First-principles data

[DFT-PBEsol] Ce₃CoSn (Pm3̄m): unit cell volume = 128.4 Å³, number of formula units Z = 1
[DFT-r2SCAN] SmPdGe (Pnma): unit cell volume = 243.4 Å³, number of formula units Z = 4
[DFT-r2SCAN] Yb₂Au (Pnma): unit cell volume (Z = 4) = 318.2 Å³
[PET-MAD-S 1.6 (machine-learned potential)] SrMg₂PAs (Cm): unit cell volume (Z = 2) = 241.2 Å³
[MACE-MPA-0 (machine-learned potential)] Hf2Zr3O10 (C2/m): unit cell volume = 336.5 Å³, number of formula units Z = 2
[DFT-r2SCAN] Nb₂CN (R3̄m): unit cell volume (hexagonal axes) = 264.0 Å³, number of atoms in the cell = 24
[HSEsol] Sc₄AuGa₃ (P4/mmm): unit cell volume (Z = 1) = 148.5 Å³
[DFT-r2SCAN] RuZrN₂ (C2/m): unit cell volume = 256.0 Å³, number of formula units Z = 6, volume per atom = 10.66 Å³
[DFT (LDA)] Ni₃CuAl₂ (P4/mmm): unit cell volume (Z = 1) = 66.17 Å³
[PET-OMAD-S (machine-learned potential)] Si5C3Ge2 (R3m): unit cell volume (hexagonal axes, Z = 3) = 405.1 Å³
[DFT-PBE] Ti₂NbVO₈ (Pmmm): unit cell volume = 130.7 Å³, number of formula units Z = 1
[MACE-MPA-0+D3(BJ) (machine-learned potential)] MgCu₂I₄ (I4̄2m): unit cell volume (Z = 2) = 436.4 Å³, volume per atom = 31.17 Å³
[DFT-r2SCAN] BaCdPF (P4/nmm): unit cell volume = 180.1 Å³, number of atoms in the cell = 8, volume per atom = 22.51 Å³
[DFT-HSE06] Nb2PtPd (P4/mmm): unit cell volume = 63.70 Å³, number of atoms in the cell = 4
[PET-OMat-S (machine-learned potential)] Hf4Te3Se (C2): unit cell volume (16 atoms) = 362.4 Å³, volume per atom = 22.65 Å³
[PET-MAD-S 1.6 (machine-learned potential)] Ti₂N₂O (I4/mmm): unit cell volume (10 atoms) = 141.5 Å³, volume per atom = 14.15 Å³
[DFT-r2SCAN] Ag₂SiS₃ (Cc): unit cell volume = 508.3 Å³, number of atoms in the cell = 24, volume per atom = 21.18 Å³
[DFT-r2SCAN] face-centered cubic Ag: unit cell volume = 69.15 Å³, number of atoms in the cell = 4
[EAM (force field)] Ag₃Pd₅ (Imm2): unit cell volume = 247.6 Å³, number of atoms in the cell = 16, volume per atom = 15.48 Å³
[AM05] CuAl₇ (C2/m): unit cell volume = 246.2 Å³, number of formula units Z = 2
[DFT-r2SCAN] K5SbO4F2 (Amm2): unit cell volume (24 atoms) = 482.9 Å³, volume per atom = 20.12 Å³
[DFT-r2SCAN] SrCaS₂ (R3̄m): unit cell volume (hexagonal axes) = 303.4 Å³, number of atoms in the cell = 12, volume per atom = 25.28 Å³
[SevenNet-0 (machine-learned potential)] CoNiGeSi (P4mm): unit cell volume = 49.16 Å³, number of formula units Z = 1
[r2SCAN+rVV10] LiBiSe₂ (I4₁/amd): unit cell volume (16 atoms) = 384.8 Å³
[DFT-PBE] InGaAsSb (Pmm2): unit cell volume = 118.9 Å³, number of formula units Z = 1
[DFT-r2SCAN] Li₂CdW₂O₈ (P1̄): unit cell volume (13 atoms) = 147.0 Å³
[DFT-r2SCAN] Rb₂TeBrF₆ (Fm3̄m): unit cell volume (Z = 4) = 955.5 Å³
[DFT-r2SCAN] PuAgIn (P6̄m2): unit cell volume (3 atoms) = 69.63 Å³, volume per atom = 23.21 Å³
[TM] Pd₃Se₂ (R32): unit cell volume (hexagonal axes, Z = 3) = 276.5 Å³
[DFT-PBE] delta-TiN: unit cell volume = 76.59 Å³, number of formula units Z = 4, volume per atom = 9.574 Å³
[DFT-HSE06] LaPt₃P (P4mm): unit cell volume (Z = 1) = 90.92 Å³, volume per atom = 18.18 Å³
[DFT-r2SCAN] MgNi₂In₂ (Pmmn): unit cell volume = 172.2 Å³, number of formula units Z = 2